First-principles data

[r2SCAN] LiBi2TaO6 (R3): unit cell volume (hexagonal axes) = 400.5 Å³, number of atoms in the cell = 30, volume per atom = 13.35 Å³
[PET-OMat-S (machine-learned potential)] Zr3TiRe8 (P3m1): unit cell volume = 207.7 Å³, number of formula units Z = 1
[PBEsol] Hf2TaC2N (P-3m1): unit cell volume (6 atoms) = 68.96 Å³
[PBEsol] Li2TaNbO6 (C2): unit cell volume = 238.2 Å³, number of formula units Z = 2
[r2SCAN+D3(BJ)] InGaSeTe (P63mc): unit cell volume = 240.6 Å³, number of formula units Z = 2
[PET-OMAD-S (machine-learned potential)] W2MoSi6 (C222): unit cell volume = 239.1 Å³, number of formula units Z = 2, volume per atom = 13.28 Å³
[HSE06] Ag7In (Fm-3m): unit cell volume (32 atoms) = 581.0 Å³
[r2SCAN] Ca2HfTiO6 (R3): unit cell volume (hexagonal axes) = 364.5 Å³, number of atoms in the cell = 30
[r2SCAN] ordered Ga1.5Al0.5NP (R3m): unit cell volume (hexagonal axes) = 373.6 Å³, number of atoms in the cell = 24
[r2SCAN+D3(BJ)-ATM] K3HF2 (Immm): unit cell volume = 232.8 Å³, number of formula units Z = 2
[r2SCAN+rVV10] AgHg2GaS4 (I-42m): unit cell volume = 373.6 Å³, number of atoms in the cell = 16
[r2SCAN+rVV10] BaPb2As2 (R-3m): unit cell volume (hexagonal axes, Z = 3) = 474.6 Å³